Calculated properties

| formula | symmetry | method | result |
|---|---|---|---|
| CuNb₂Sb₃ | P4̄m2 | LAK | cell volume 123.7 Å³; number of atoms in the cell 6 |
| 4H-SiC | P63mc | non-SCC DFTB (tight binding) | cell volume 84.37 Å³; number of formula units Z 4 |
| BaZn₂Sb₂ | P3̄m1 | PBEsol | cell volume 140.2 Å³; number of atoms in the cell 5; volume per atom 28.04 Å³ |
| Rh₂CuAl₉ | P3̄m1 | r²SCAN | cell volume 172.8 Å³; number of formula units Z 1 |
| CrZn₇Ir | Imm2 | SevenNet-0 (machine-learned potential) | cell volume 258.0 Å³; number of atoms in the cell 18 |
| MgTe | F-43m | LDA | cell volume 258.0 Å³; number of formula units Z 4 |
| Hf₄VN₄ | I4/m | PET-OMat-S (machine-learned potential) | cell volume (18 atoms) 221.3 Å³; volume per atom 12.29 Å³ |
| fcc nickel | - | revPBE | cell volume (4 atoms) 44.53 Å³; volume per atom 11.13 Å³ |
| Pt5Zn | P4/mmm | vdW-DF-C09 | cell volume (6 atoms) 88.60 Å³; volume per atom 14.77 Å³ |
| Ba6MgHg | I4/mmm | PBEsol | cell volume 761.5 Å³; number of atoms in the cell 16 |
| ordered Cd₀.₇₅Zn₀.₂₅Se₀.₇₅Te₀.₂₅ | Pm | PET-OMat-S (machine-learned potential) | cell volume (8 atoms) 238.2 Å³; volume per atom 29.78 Å³ |
| Fr₃TeS | P6̄ | PBEsol | cell volume (Z = 2) 465.2 Å³ |
| ZrTiSi₂ | P2₁/m | PBEsol | cell volume 127.8 Å³; number of formula units Z 2; volume per atom 15.98 Å³ |
| Ti₂ZnN MAX phase | - | r²SCAN | cell volume 104.0 Å³; number of atoms in the cell 8 |
| ScAlN₂ | R3̄m | PBEsol | cell volume (hexagonal axes) 117.1 Å³; number of formula units Z 3 |
| θ-Al2Cu | I4/mcm | PET-OMAD-S (machine-learned potential) | cell volume (Z = 4) 173.5 Å³; volume per atom 14.46 Å³ |